{"compound": "glassy Si₃₉.₃O₂₄.₉N₃₅.₈", "method": "r²SCAN+rVV10", "remark": "a learned potential made the glass; this method failed its lab check; its conductivities tend to be low", "AF thermal conductivity at 600 K [W/(m·K)]": 1.51}
{"compound": "Bi2SbAsSe2Te4", "space_group": "Pm", "method": "HSE06+D3(BJ)", "cell volume per atom [Å^3/atom]": 29}